Simulation summary

Formula; Symmetry; Functional; Result; measured
orthorhombic PtIrW2; Pmmm; r2SCAN; "energy above the ground-state hull 37 meV atom⁻¹; energy of cohesion 7.43 eV/atom; DOS(E_F) 0.56 per eV per atom; unenhanced Sommerfeld coefficient γ 5.28 mJ/(mol K²); mass per unit volume 20.79 g/cm³; energy of formation including the spin-orbit interaction -0.233 eV/atom"; -
La2Ir9B6; P6/mmm; r2SCAN; "energy above the ground-state hull 0.0 meV atom⁻¹; energy of cohesion 7.08 eV/atom; DOS(E_F) 0.22 per eV per atom; unenhanced Sommerfeld coefficient γ 8.7 mJ/(mol K²); mass per unit volume 14.29 g/cm³; energy of formation including the spin-orbit interaction -0.640 eV/atom"; -
hexagonal AlMo2TaB8; P6/mmm; PBEsol+DMFT; Sommerfeld coefficient 10.39 mJ/(mol K²); -
orthorhombic Gd2BaS4; Pnma; r²SCAN+rVV10; "C_V at 50 K 52.5 J/(mol K); C_V at 100 K 109.2 J/(mol K); C_V at 200 K 151.9 J/(mol K); C_V at 298 K 163.8 J/(mol K); C_V at 600 K 171.5 J/(mol K); C_V at 1000 K 173.6 J/(mol K)"; -
InGaAs2; I-42d; r²SCAN+rVV10; "vibrational contribution to the entropy at 50 K 19.2 J/(mol K); vibrational contribution to the entropy at 100 K 51.6 J/(mol K); vibrational contribution to the entropy at 200 K 104.8 J/(mol K); vibrational contribution to the entropy at 298 K 141.2 J/(mol K); vibrational contribution to the entropy at 600 K 208.4 J/(mol K); vibrational contribution to the entropy at 1000 K 259.2 J/(mol K)"; -
AlRhF6; R-3; r2SCAN; "C_V at 50 K 16.0 J/(mol K); C_V at 100 K 56.8 J/(mol K); C_V at 200 K 120.0 J/(mol K); C_V at 298 K 152.8 J/(mol K); C_V at 600 K 185.6 J/(mol K); C_V at 1000 K 194.4 J/(mol K)"; -
LaMnRuP2; I-4m2; r2SCAN; "energy above the ground-state hull 70 meV atom⁻¹; energy of cohesion 5.11 eV/atom; DOS(E_F) 0.33 per eV per atom; unenhanced Sommerfeld coefficient γ 3.85 mJ/(mol K²); mass per unit volume 6.70 g/cm³"; -
orthorhombic Pd2YGe; Pnma; r2SCAN; "energy above the ground-state hull 0.0 meV atom⁻¹; energy of cohesion 4.99 eV/atom; DOS(E_F) 0.34 per eV per atom; unenhanced Sommerfeld coefficient γ 3.16 mJ/(mol K²); mass per unit volume 8.53 g/cm³"; -
rhombohedral SnHf2C; R3m; r2SCAN; "energy above the ground-state hull 18 meV atom⁻¹; energy of cohesion 6.71 eV/atom; DOS(E_F) 0.32 per eV per atom; unenhanced Sommerfeld coefficient γ 3.04 mJ/(mol K²); mass per unit volume 11.67 g/cm³; energy of formation including the spin-orbit interaction -0.815 eV/atom"; SnHf2C (P63/mmc): density 11.8 g/cm³
A15 PdV3; -; PBEsol+DMFT at 600 K with a fixed double counting; "magnetic-ion PDOS normalized to the total DOS at the poorer DMFT gap edge (0 when the gap is absent or determined by a wide band) 0.00 %; electronic heat capacity coefficient by DMFT 26.8 mJ/(mol K²)"; -
tetragonal CoVSrAs2; I-4m2; r2SCAN; "energy above the ground-state hull 39 meV atom⁻¹; energy of cohesion 4.13 eV/atom; DOS(E_F) 0.45 per eV per atom; unenhanced Sommerfeld coefficient γ 5.25 mJ/(mol K²); mass per unit volume 5.76 g/cm³"; -
monoclinic NiHf2As; P21/m; r2SCAN; "energy above the ground-state hull 0.0 meV atom⁻¹; energy of cohesion 5.92 eV/atom; DOS(E_F) 0.54 per eV per atom; unenhanced Sommerfeld coefficient γ 5.08 mJ/(mol K²); mass per unit volume 11.95 g/cm³; energy of formation including the spin-orbit interaction -0.861 eV/atom"; -